DFT results

| formula | space group | functional | unit-cell volume (36 atoms) [Å³] | volume per atom [Å³] |
|---|---|---|---|---|
| ScTiTaO6 (scandium titanium tantalum oxide) | C2/m, monoclinic | GGA-PBEsol | 406.1 | 11.28 |